First-principles data

ZrHfSr2O6 (P4/mmm, No. 123) by MACE-MPA-0 (machine-learned potential) => volume of the conventional unit cell 144.9 Å³, number of formula units Z 1
PbCuLa3S7 (P63, No. 173) by SevenNet-0 (machine-learned potential) => unit cell volume (Z = 2) 584.8 Å³
Au2SrGe2 (P4/nmm, No. 129) by r2SCAN => cell volume (10 atoms) 215.1 Å³
AlGaCu2Se4 (I-4, No. 82) by LDA => cell volume 342.8 Å³, number of atoms in the cell 16, volume per atom 21.43 Å³
Ti2V2WMo (C2/m) by PBE => unit-cell volume 191.9 Å³, number of formula units Z 2
Pt2InP (Pmn21) by PET-OMAD-S (machine-learned potential) => cell volume 134.4 Å³, number of atoms in the cell 8
InSe (Pnnm, No. 58) by LDA => conventional cell volume 198.0 Å³, number of formula units Z 4, volume per atom 24.74 Å³
MoHfPtS6 (P3m1, No. 156) by r2SCAN+rVV10 => unit-cell volume (9 atoms) 177.5 Å³
Au3ZnGa2 (P4/mmm) by MACE-MPA-0 (machine-learned potential) => unit cell volume (Z = 1) 104.2 Å³
pyrite-type PdSe2 by r2SCAN+rVV10 => unit cell volume (Z = 4) 239.0 Å³
FePO4 (I-4, No. 82) by r2SCANh => unit cell volume (12 atoms) 198.8 Å³
Cu(CO3)(OH) (P63/m) by r2SCAN+rVV10 => conventional cell volume 573.7 Å³, number of formula units Z 6, volume per atom 13.66 Å³
ThMn12-type Fe12Zr (I4/mmm, No. 139) by r2SCAN => conventional cell volume (Z = 2) 332.3 Å³
ZrMgSe3 (P21/m, No. 11) by r2SCAN+rVV10 => cell volume V (Z = 16) 1918 Å³, volume per atom 23.97 Å³
Sn3Hf5Se (P63/mcm, No. 193) by r2SCAN => conventional cell volume 375.7 Å³, number of atoms in the cell 18
Al4Fe3 (C2/m, No. 12) by r2SCAN => cell volume V 194.2 Å³, number of atoms in the cell 14
Ga2Hg2S3Te (Pm, No. 6) by PET-OMat-S (machine-learned potential) => unit cell volume 217.2 Å³, number of formula units Z 1
Sn2AlIn (P4/mmm, No. 123) by rev-vdW-DF2 => unit cell volume 100.3 Å³, number of formula units Z 1
CaLa15Y4 (P4/mmm) by r2SCAN => unit cell volume (20 atoms) 764.6 Å³
FrAsN2 (Fd-3m, No. 227) by PBEsol => cell volume 553.3 Å³, number of formula units Z 8
NiAs-type TiSe (P63/mmc, No. 194) by PET-MAD-S 1.6 (machine-learned potential) => conventional cell volume 69.04 Å³, number of atoms in the cell 4, volume per atom 17.26 Å³
MgBaF4 (Cmc21, No. 36) by r2SCAN => cell volume V (Z = 4) 346.1 Å³
Ca5O8Cl2 (C2, No. 5) by r2SCAN => volume of the conventional unit cell (30 atoms) 469.2 Å³
double perovskite LuLiCs2Cl6 by r2SCAN+rVV10 => unit cell volume 1094 Å³, number of atoms in the cell 40
MoWS6 (P4/mmm, No. 123) by optB88-vdW => unit cell volume 205.3 Å³, number of formula units Z 1
SnBa2B6O12 (R-3, No. 148) by r2SCAN => volume of the unit cell (hexagonal axes) 828.5 Å³, number of atoms in the cell 63
BaSrS2O8 (R-3) by r2SCAN => unit cell volume (hexagonal axes) 525.7 Å³, number of atoms in the cell 36, volume per atom 14.60 Å³
InAl5 (P4/mmm) by SevenNet-0 (machine-learned potential) => unit cell volume (6 atoms) 110.0 Å³, volume per atom 18.33 Å³
V2Ta2SrO11 (Cm, No. 8) by PBEsol => unit cell volume 474.1 Å³, number of atoms in the cell 32
Ba3S2Se (P-3m1) by HSE06 => cell volume V 203.9 Å³, number of atoms in the cell 6
bixbyite-type Fe2O3 by HSE06 => volume of the conventional unit cell 828.0 Å³, number of formula units Z 16, volume per atom 10.35 Å³
defect chalcopyrite CdGa2S4 (I-4) by HSE06 => unit cell volume 323.7 Å³, number of formula units Z 2